DFT results

| Crystal | Space group | Theory | Result |
|---|---|---|---|
| CaNiUS3 | Cmcm | r²SCAN | NN Ni–S separation 2.27 Å; NN U–S separation 2.74 Å; NN Ca–S separation 2.85 Å |
| NaGdTeS | R3m | r2SCAN+rVV10 | NN Gd–S separation 2.80 Å; NN Na–S separation 3.00 Å; NN Gd–Te separation 3.08 Å |